DFT results

According to r²SCAN, tetragonal Ba₂GaO₃Br (space group No. 129) has an atomic volume of 18.9 Å^3/atom.
At the r²SCAN level, cubic AuPF₆ (space group No. 225) shows a distance between the nearest phosphorus and fluorine atoms of 1.62 angstrom and a distance between the nearest gold and fluorine atoms of 2.51 angstrom.
At the PBEsol level, cubic NaBaHgAs (space group No. 216) shows a heat of formation of -0.63 eV per atom.
At the r²SCAN level, cubic MnZn₇ (space group No. 225) shows a bulk elastic modulus of 91 GPa.
At the r2SCAN+rVV10 level, bilayer GaSiTe (remark: this method failed a lab check: work of separation) shows a separation work of 0.260 J m⁻².
At the r²SCAN level, orthorhombic Sr₂MgSnO₅ (space group No. 36) shows a highest LO frequency of the IR-active modes of 639 cm-1.
At the r2SCAN+rVV10 level, an orthorhombic Ag₂HgSnTe₂S₂(111) slab (space group No. 42) (top layer a half-occupied layer of Hg, then S and, on the other side, top layer a half-occupied layer of Hg, then Te) shows an average surface energy of 0.36 J m⁻² and an azimuthally averaged mean surface stress (tensile > 0) of -0.1 N/m.
At the SevenNet-l3i5 (machine-learned potential) level, hexagonal IrNi₁₁ (space group No. 189) shows an atomic volume of 11.2 Å^3/atom.
At the PBEsol level, Li2CdGeSe2Te2 (space group Fmm2) (+2% biaxial strain in the (010) plane) shows a lowest q = 0 optical phonon frequency ν_opt (minus sign if imaginary) of 38.99 cm-1.
At the r2SCAN+rVV10 level, Sr2GaBiP (space group P21/m) shows an atomic volume of 30.9 Å^3/atom.
According to HSE06, rhombohedral Ba₄TiIr₂O₁₂ (space group No. 166) has a calculated lowest direct bandgap of 1.89 eV.
At the HSE06+SOC level, a GaSb₀.₃₁₂₅P₀.₆₈₇₅/GaAs heterostructure, strained to GaAs (001) shows a VBM of the first layer relative to the second layer of 0.169 eV, a calculated band gap of the first layer of 1.456 eV and a calculated band gap of the second layer of 1.304 eV.
At the r2SCAN+U level, trigonal BaScCr₂O₈ (space group No. 164) shows a heat of formation of -2.54 eV per atom.
According to r²SCAN, hexagonal Ti₆GaSb₂ (space group No. 189) has a bulk elastic modulus of 121 GPa.
At the r2SCAN+rVV10 level, hexagonal WTeSe (space group No. 187) (temp. 300 K) shows a lattice thermal conductivity κL in the a direction of 34 W/m·K, a b-axis lattice thermal conductivity of 34 W/m·K and a phonon thermal conductivity parallel to c of 1.3 W/m·K.
According to r²SCAN, tetragonal HoNi₂P₂ (space group No. 139) has an electric field gradient (EFG) Vzz at nickel nuclei of 1.21 ×10²¹ V/m², an EFG asymmetry parameter η at the Ni site of 0.00, a Ni NQCC (absolute value) of 4.72 MHz, a highest Ni NQR frequency of 2.36 MHz, an electric field gradient (EFG) Vzz at phosphorus nuclei of 6.19 ×10²¹ V/m² and an EFG asymmetry parameter η at the P site of 0.00.
According to r²SCAN, trigonal Y₃AsSe₂ (space group No. 164) has an imaginary part of the dielectric constant due to interband transitions at 0.5 eV of 1.9, an imaginary part of the dielectric constant due to interband transitions at 0.75 eV of 0.77, an imaginary part of the dielectric constant due to interband transitions at 1 eV of 0.55, an imaginary part of the dielectric constant due to interband transitions at 1.25 eV of 0.60, an imaginary part of the dielectric constant due to interband transitions at 1.5 eV of 0.68 and an imaginary part of the dielectric constant due to interband transitions at 2 eV of 0.87.
At the r2SCAN+U level, CsIn2NpBr6 (space group R3) shows an electric field gradient (EFG) Vzz at cesium nuclei of 3.73 ×10²¹ V/m², an EFG asymmetry parameter η at the Cs site of 0.00, a Cs NQCC (absolute value) of 0.309 MHz and a highest Cs NQR frequency of 0.066 MHz.
According to r²SCAN, monoclinic Zn₂In₂F₇ (space group No. 12) (remark: has imaginary modes; may be too low, without LO-TO splitting) has an ω_max of 438 cm-1.
According to r2SCAN+rVV10, trigonal CsAu₃Se₂ (space group No. 164) has a mean Bader basin volume V_Bader of Cs of 36.9 Å^3, a mean Bader basin volume V_Bader of Au of 28.4 Å^3 and a mean Bader basin volume V_Bader of Se of 26.8 Å^3.
According to DD-RSH-CAM, a germanium self-interstitial (Geᵢ) in cristobalite-like GeSe₂ (space group No. 122) (remark: further charges may be stable) has a (2+/0) thermodynamic transition level above the valence band edge of 1.58 eV, a (2+/0) thermodynamic transition level below the conduction band edge of 1.42 eV, a (0/2-) thermodynamic transition level above the valence band edge of 2.26 eV and a (0/2-) thermodynamic transition level below the conduction band edge of 0.74 eV.
According to HSE06, tetragonal V₄NbC₄ (space group No. 87) has a calculated bandgap of 0.00 eV.
According to DD-r2SCANH, a neutral hafnium-site vacancy (V_Hf) in rhombohedral Mg₂HfSnO₆ (space group No. 146) (40 atoms per supercell) has a calculated max. energy gap near EF of 2.409 eV, a calculated HOMO-LUMO energy gap ΔEHL of 0.000 eV, a cell spin magnetic moment of 4 μB and a maximum spin magnetic moment on a single atom of 0.820 μB.
At the vdW-DF2 level, GaNbO4 (space group P2/c) (remark: without LO-TO splitting) shows an ω_max(Γ) of 760 cm-1.
At the r2SCAN+U level, Ba4Co6F19 (space group C2) (at 300 K) shows a median mean free path of heat carriers of 19 nm, a median group velocity of heat-carrying phonons of 2.2 km/s and a median lifetime of heat-carrying phonons of 7.3 ps.
At the r²SCAN level, orthorhombic VPd₅Pt₂ (space group No. 55) shows an electronic density of states at the Fermi level N(EF) of 0.96 per eV per atom.
At the HSE06 level, As2P (space group P1) shows a calculated lowest direct bandgap of 1.20 eV and a calculated band gap with SOC of 1.05 eV.
According to r2SCAN+U, GdCrF6 (space group R-3) has a ΔE_hull of 60 meV per atom and a theoretical density of 4.41 g/cc.
According to r²SCAN, trigonal Zn₆SeS₅ (space group No. 157) has an excess enthalpy over a mechanical mixture of P63mc ZnS and P63mc ZnSe of 3.829 meV per atom.
At the r²SCAN level, Pd4AuIn (space group C2/m) (+1.6% biaxial strain in the (001) plane) shows a N(E) within ~0.2 eV of EF of 0.437 states/eV per atom, an elastic strain energy of 3.952 meV per atom and an avg. in-plane stress (+ = tension) of 2.526 GPa.
At the r2SCAN+rVV10 level, monoclinic Ca₆Se₅ (space group No. 12) (temp. 300 K) shows a phononic part of the thermal conductivity of 7.0 W/m·K, a lattice thermal conductivity κ_pure of isotopically pure material of 7.3 W/m·K, a κL at 100 nm grain size of 4.2 W/m·K, a lattice contribution to the thermal diffusivity of 4.9 mm²/s, a volumetric specific heat at constant volume of 1.43 MJ/(m³ K) and a heat-capacity-weighted anharmonic linewidth-to-frequency ratio in percent of 0.82.
According to r²SCAN, Cu2ZnSiSe3S (space group Cm) (at 600 K) has a 3rd-order/2nd-order force ratio in percent for thermal displacements with classical statistics of 29, a four-phonon percentage of the total scattering rate of heat-carrying phonons of 20 and a wave-like tunneling share of κL in percent of 7.